Computed values

DFT-PBEsol predicts that beta-Nb2N in P-31m has a unit cell volume (9 atoms) of 118.5 Å³.

MACE-MPA-0 (machine-learned potential) predicts that Sc3SeP2 in #71 has a unit cell volume of 230.7 Å³ and a number of atoms in the cell of 12.

DFT-PBEsol gives Ba2AlGeP in #11 a unit cell volume (Z = 2) of 294.2 Å³.

GFN1-xTB (tight binding) gives Sn4SiCGe4 in #44 a unit cell volume (Z = 2) of 459.5 Å³.

r²SCAN+rVV10 predicts that titanyl nitrate in #14 has a unit cell volume of 523.2 Å³, a number of formula units Z of 4 and a volume per atom of 13.08 Å³.

PET-OMAD-S (machine-learned potential) predicts that CsSc2CAs in #99 has a unit cell volume of 142.0 Å³, a number of atoms in the cell of 5 and a volume per atom of 28.40 Å³.

PBEsol+SOC predicts that ScAgZn2 in #216 has a unit cell volume (16 atoms) of 259.4 Å³.

SevenNet-l3i5 (machine-learned potential) predicts that Co2Pt3Cu in P4/mmm has a unit cell volume (Z = 1) of 81.41 Å³.

r²SCAN+rVV10 gives KNaAl2Se4 in C2 a unit cell volume of 434.7 Å³ and a number of atoms in the cell of 16.

DFT (r2SCAN) gives In2GaAlNP3 in #8 a unit cell volume (16 atoms) of 325.7 Å³.

hybrid DFT (HSE06) gives Cs2Cd(SeO3)2 in #166 a unit cell volume (hexagonal axes, Z = 3) of 630.3 Å³.

DFT (LDA) gives α-nickel(II) sulfide a unit cell volume of 49.95 Å³, a number of atoms in the cell of 4 and a volume per atom of 12.49 Å³.

DFT (r2SCAN) predicts that CdHg5S2Te4 in #156 has a unit cell volume (12 atoms) of 387.0 Å³.

DFT-PBEsol gives W2RhNi8 in #12 a unit cell volume (22 atoms) of 253.9 Å³.

MACE-MPA-0 (machine-learned potential) gives Li2SrTa2Se7 in #139 a unit cell volume (24 atoms) of 561.0 Å³ and a volume per atom of 23.38 Å³.

DFT-PBEsol predicts that Fe2CoGa in F-43m has a unit cell volume of 179.1 Å³ and a number of atoms in the cell of 16.

HSE06+D3(BJ) predicts that antimony(III) oxyfluoride in #4 has a unit cell volume of 93.22 Å³, a number of formula units Z of 2 and a volume per atom of 15.54 Å³.

SevenNet-l3i5 (machine-learned potential) predicts that Ti4Nb7Mo in #139 has a unit cell volume (Z = 2) of 422.1 Å³ and a volume per atom of 17.59 Å³.

DFT (r2SCAN) gives Ti2Ag in #69 a unit cell volume of 204.9 Å³ and a number of formula units Z of 4.

DFT (r2SCAN) predicts that LaLuSe2 in R-3m has a unit cell volume (hexagonal axes, Z = 3) of 301.7 Å³.

DFT (r2SCAN) predicts that Hg4SeTe3 in #160 has a unit cell volume (hexagonal axes, 24 atoms) of 815.6 Å³ and a volume per atom of 33.98 Å³.

DFT (r2SCAN) gives Mn7Ge3 in #139 a unit cell volume (Z = 2) of 279.8 Å³.

vdW-DF-cx gives CsHBr2Cl2 in #12 a unit cell volume (Z = 2) of 353.8 Å³.

DFT-PBE gives silicon carbide in #166 a unit cell volume (hexagonal axes, Z = 24) of 511.7 Å³.